bcc elemental sodium by r2SCAN => F$_{vib}$(50 K) 15 meV atom⁻¹, F$_{vib}$(100 K) 7 meV atom⁻¹, F$_{vib}$(200 K) -26 meV atom⁻¹, F$_{vib}$(298 K) -70 meV atom⁻¹, F$_{vib}$(600 K) -250 meV atom⁻¹, F$_{vib}$(1000 K) -550 meV atom⁻¹
palmierite-type tribasic barium phosphate by r2SCAN => F$_{vib}$(50 K) 76 meV atom⁻¹, F$_{vib}$(100 K) 73 meV atom⁻¹, F$_{vib}$(200 K) 61 meV atom⁻¹, F$_{vib}$(298 K) 42 meV atom⁻¹, F$_{vib}$(600 K) -52 meV atom⁻¹, F$_{vib}$(1000 K) -230 meV atom⁻¹
RuAsO$_{4}$ in No. 109 by r2SCAN => F$_{vib}$(50 K) 75 meV atom⁻¹, F$_{vib}$(100 K) 75 meV atom⁻¹, F$_{vib}$(200 K) 69 meV atom⁻¹, F$_{vib}$(298 K) 56 meV atom⁻¹, F$_{vib}$(600 K) -17 meV atom⁻¹, F$_{vib}$(1000 K) -168 meV atom⁻¹
Sr$_{2}$CaSnSe$_{4}$ in No. 10 by r²SCAN+rVV10 => F$_{vib}$(50 K) 21 meV atom⁻¹, F$_{vib}$(100 K) 15 meV atom⁻¹, F$_{vib}$(200 K) -10 meV atom⁻¹, F$_{vib}$(298 K) -47 meV atom⁻¹, F$_{vib}$(600 K) -205 meV atom⁻¹, F$_{vib}$(1000 K) -475 meV atom⁻¹